{"compound": "CGaSc3", "space_group": "Pm-3m", "system": "(111) surface plane, terminated by half a plane of C over Sc3Ga", "method": "r²SCAN", "surface formation energy [J m⁻²]": 2.2}
{"compound": "LaRbS2", "space_group": "R-3m", "system": "(11-20) surface plane, 4.3 Å film", "method": "HSE06", "surface formation energy [J m⁻²]": 0.5}
{"compound": "stannite CdCu2SiTe4", "system": "(001) surface plane", "method": "r²SCAN", "surface formation energy [J m⁻²]": 0.3}
{"compound": "Au7Ba12Mg", "space_group": "R-3", "system": "(4-1-32) surface plane", "method": "r²SCAN", "surface formation energy [J m⁻²]": 0.4}
{"compound": "SrCa3Ni4(SO4)8", "space_group": "C2", "system": "(100) surface", "method": "PBEsol", "surface formation energy [J m⁻²]": 0.4}
{"compound": "Be2CdSe3", "space_group": "Fdd2", "system": "(132) surface plane", "method": "r²SCAN", "surface formation energy [J m⁻²]": 0.4}
{"compound": "In3SbTe3", "space_group": "Cm", "system": "(201) surface", "method": "r2SCAN+rVV10", "surface formation energy [J m⁻²]": 0.4}
{"compound": "BaCuO2", "space_group": "Cmcm", "system": "(111) surface", "method": "r2SCAN+U", "surface formation energy [J m⁻²]": 0.6}
{"compound": "Fe5Mn", "space_group": "P6_3mc", "system": "(11-20) surface plane", "method": "r²SCAN", "surface formation energy [J m⁻²]": 1.9}
{"compound": "Au4Yb", "space_group": "I4/m", "system": "(121) surface plane, terminated by Au4Yb over Au4Yb", "method": "r²SCAN", "surface formation energy [J m⁻²]": 0.9}
{"compound": "Mg5O8Ti3", "space_group": "P-6m2", "system": "(20-21) surface plane", "method": "r²SCAN", "remark": "may be polar", "surface formation energy [J m⁻²]": 1.5}
{"compound": "K2CuP4O12", "space_group": "Cc", "system": "(010) surface, ending in 2 O over 2 P", "method": "r²SCAN", "surface formation energy [J m⁻²]": 0.6}
{"compound": "Au2PdZn6", "space_group": "C2/m", "system": "(001) surface plane, 7.8 Å film", "method": "PET-OMAD-S (machine-learned potential)", "surface formation energy [J m⁻²]": 1.2}
{"compound": "CCoZr", "space_group": "P-62m", "system": "(10-10) surface plane, 5.1 Å film", "method": "SevenNet-0 (machine-learned potential)", "surface formation energy [J m⁻²]": 1.9}
{"compound": "In2O7Si2", "space_group": "C2/m", "system": "(110) surface plane", "method": "r²SCAN", "surface formation energy [J m⁻²]": 1.0}
{"compound": "Nb2O6Sc", "space_group": "P2_1/c", "system": "(010) surface plane", "method": "r²SCAN", "surface formation energy [J m⁻²]": 1.0}
{"compound": "ordered Zr0.5Ti0.5CrGe", "space_group": "Pmc2_1", "system": "(121) surface plane", "method": "r²SCAN", "surface formation energy [J m⁻²]": 1.8}
{"compound": "CrLa2O6", "space_group": "C2/c", "system": "(001) surface plane, 8.0 Å film", "method": "HSE06", "surface formation energy [J m⁻²]": 0.6}
{"compound": "Ca2Pt3Sn5", "space_group": "Cmc2_1", "system": "(041) surface plane", "method": "r²SCAN", "surface formation energy [J m⁻²]": 0.8}
{"compound": "Er2S6Sc3", "space_group": "C2/m", "system": "(131) surface plane", "method": "r²SCAN", "surface formation energy [J m⁻²]": 0.7}
{"compound": "Mo2O8Zr", "space_group": "P-3m1", "system": "(0001) surface plane", "method": "r2SCAN+rVV10", "surface formation energy [J m⁻²]": 0.2}
{"compound": "zincblende Ge0.5Si0.5", "system": "(211) surface plane", "method": "r2SCAN+rVV10", "surface formation energy [J m⁻²]": 1.5}
{"compound": "B2SiTiW4", "space_group": "I4/mcm", "system": "(100) surface plane", "method": "r²SCAN", "surface formation energy [J m⁻²]": 3.4}
{"compound": "Ni3Fe", "space_group": "R-3m", "system": "(11-20) surface, 3.7 Å film", "method": "PBEsol", "surface formation energy [J m⁻²]": 2.7}